Ga2In2Se3S [No. 6] / GGA-PBEsol / cell volume V: 227.3 Å³ / number of atoms in the cell: 8
Bi2O2S [Pnnm] / r²SCAN+rVV10 / cell volume V (10 atoms): 176.0 Å³